Calculated properties

AgCd2GaS4 in Pmn21
functional: r2SCAN meta-GGA
average static dielectric constant: 9.0
mean polar phonon frequency: 35 meV
average phonon energy ⟨ħω⟩: 23 meV